DFT results

Crystal & Space group & System & Method & Remark & Result \\
\hline
LaZn$_{11}$Ge & C2/m, monoclinic & - & r2SCAN & - & principal EFG component V$_{zz}$ at the La site 4.20 ×10²¹ V/m²; EFG asymmetry parameter η at the La site 0.33; abs(C$_Q$) for La 20.9 MHz; highest pure quadrupole resonance frequency of lanthanum 4.43 MHz; principal EFG component V$_{zz}$ at the Ge site -6.31 ×10²¹ V/m²; EFG asymmetry parameter η at the Ge site 0.21 \\
RbBa$_4$P$_3$O & I4/mcm, tetragonal & - & r2SCAN+rVV10 & - & number of electrons in occupied 4p states per Rb atom 6.0; VBM-referenced center of mass of the occupied Rb 4p partial DOS -12.21 eV; number of electrons in occupied 5p states per Ba atom 5.9; VBM-referenced center of mass of the occupied Ba 5p partial DOS -13.23 eV; number of electrons in occupied 3p states per P atom 4.5; VBM-referenced center of mass of the occupied P 3p partial DOS -1.56 eV \\
BaIn$_2$O$_4$ & P2$_1$/m, monoclinic & nitrogen at the oxygen position (N$_{O}$), Wyckoff site 2e at 0.15, 0.25, 0.07, growth conditions giving the lowest defect formation energy & r2SCAN with HSE06 band edges & further charges may be stable & defect formation enthalpy with the Fermi energy at midgap 2.92 eV \\
Ga4PBi3 & P-43m & on the lattice of Ga4AsBi3 & r2SCAN & - & nearest-neighbor distance averaged over all atoms 2.581 Å; average P-site bond length (4 nearest neighbors) 2.481 Å \\
YCuOSe & P4/nmm, tetragonal & (101)-oriented surface, top layer Y, then CuO, from the bulk band edges & r2SCAN & - & E$_{vac}$ − E$_{VBM}$ 3.18 eV \\
Cs$_2$RbPa$_3$S$_8$ & P1, triclinic & - & r2SCAN+rVV10 & - & D(E$_F$) with spin-orbit interaction 0.36 per eV per atom \\
K$_4$Na$_3$AgCl$_8$ & R-3m, rhombohedral & - & r2SCAN+rVV10 & - & number of electrons in occupied 3p states per K atom 6.0; VBM-referenced center of mass of the occupied K 3p partial DOS -12.15 eV; number of electrons in occupied 4d states per Ag atom 9.9; VBM-referenced center of mass of the occupied Ag 4d partial DOS -1.28 eV; number of electrons in occupied 3p states per Cl atom 5.8; VBM-referenced center of mass of the occupied Cl 3p partial DOS -1.98 eV \\
RbYO$_2$ & R-3m, rhombohedral & interstitial oxygen (O$_{i}$), Δμ at the growth limit of lowest defect ΔH$_f$ & r2SCAN with HSE06 band edges & further charges may be stable & E$_f$(q = 0, E$_F$ = E$_{VBM}$) 2.16 eV; E$_f$(q = -1, E$_F$ = E$_{VBM}$) 5.43 eV; E$_f$(q = -2, E$_F$ = E$_{VBM}$) 8.66 eV \\
AlB2N3 & P-3m1 & - & r2SCAN+D3(BJ) & - & mean atomic volume 11.0 Å^3/atom \\
ZnIn$_3$AsSe$_4$ & P1, triclinic & - & r2SCAN+rVV10 and r2SCAN & - & electron polaron coupling constant α 0.326; binding energy of the electron polaron 8.2 meV; electron polaron mass 0.12 m₀; valence-band Fröhlich constant 0.731; hole polaron binding energy 19 meV; mean LO phonon frequency ω$_{LO}$ 25 meV \\
cubic double perovskite Sr$_2$CrSbO$_6$ & - & - & r2SCAN+U & - & shortest Sb–O distance 1.96 Å; shortest Cr–O distance 1.98 Å; shortest Sr–O distance 2.79 Å \\
Sr$_3$P$_3$N$_7$ & P2/c, monoclinic & free holes & HSE06+SOC & - & thermopower at 900 K for a doping level of 1e+18 cm⁻³ 754 μV/K; thermopower at 900 K for a doping level of 1e+19 cm⁻³ 555 μV/K; thermopower at 900 K for a doping level of 1e+20 cm⁻³ 357 μV/K; thermopower at 900 K for a doping level of 1e+21 cm⁻³ 160 μV/K \\
LaMgSi2 & Cmmm & - & r2SCAN & - & B$_0$ 75 GPa \\
tetraarsenic pentasulfide & P2$_1$/m, monoclinic & (110)-oriented surface & r2SCAN+rVV10 & - & surface energy γ 0.17 J/m^2 \\
In$_3$P$_2$As & I-4m2, tetragonal & - & LDA & - & minimum optical phonon frequency ω$_{min}$ at the Γ point (imaginary modes negative) 54.78 cm^-1 \\
AlVSbO$_6$ & P4$_2$nm, tetragonal & - & r2SCAN+U & - & mean atomic volume 10.1 Å^3/atom \\
alpha-PdBi$_2$ & C2/m, monoclinic & - & PBEsol+SOC & - & v$_F$,rms 0.61 ×10⁶ m/s; logarithmic moment ω$_{ln}$ of the Eliashberg function 7.4 meV; coupling-weighted RMS phonon energy 8.9 meV; electron-phonon coupling constant λ times mean square phonon energy 40 meV²; phonon energy at 50% of the integrated e-ph coupling strength λ 7.6 meV; energy of the highest-frequency phonon mode 21 meV \\
C$_2$H$_8$ClNOGe & P-1, triclinic & 4.5 GPa & DD-r2SCANH & - & computed minimum direct band gap 7.435 eV \\
ZnInON & Pca2$_1$, orthorhombic & - & r2SCAN+rVV10 & - & mean atomic volume 13.6 Å^3/atom \\
TiFeCoAl & F-43m & - & r2SCAN & without LO-TO splitting & highest Γ-point phonon frequency 366 cm^-1 \\
SrPtAuBi$_2$ & P2$_1$/m, monoclinic & - & r2SCAN+rVV10 & - & Drude plasma frequency 3.29 eV; Fermi velocity v$_F$ (rms) 5.93 ×10⁵ m/s; ρ$_{0λ}$ product 28.9 ×10⁻¹⁶ Ω m²; minimum unscreened plasma frequency 2.35 eV; ω$_p$,max 4.08 eV; ρλ product along the best axis 19.9 ×10⁻¹⁶ Ω m² \\
ZrTe & P-6m2 & at 300 K & r2SCAN & metallic, and in good metals electrons carry most of the heat; the lattice part leaves out scattering by electrons, so may be too high & phononic part of the thermal conductivity 25 W m-1 K-1; phonon thermal conductivity of the isotopically pure crystal 28 W m-1 K-1; lattice thermal conductivity including grain-boundary scattering (100 nm grains) 14 W m-1 K-1; lattice contribution to the thermal diffusivity 15 mm²/s; constant-volume heat capacity 1.63 MJ/(m³ K); heat-capacity-weighted anharmonic phonon linewidth as a percentage of frequency 0.33 \\
ScPt2Zn & I4/mmm & - & r2SCAN & - & Sc 3d partial density of states at the Fermi level per eV per Sc atom 0.46; Pt 5d partial density of states at the Fermi level per eV per Pt atom 0.084; Zn 3d partial density of states at the Fermi level per eV per Zn atom 0.007 \\
BaMn$_2$Si$_2$O$_7$ & C2/c, monoclinic & (001)-oriented surface, top layer MnO, then O, from the bulk band edges & HSE06 & - & E$_{vac}$ − E$_{VBM}$ 5.50 eV \\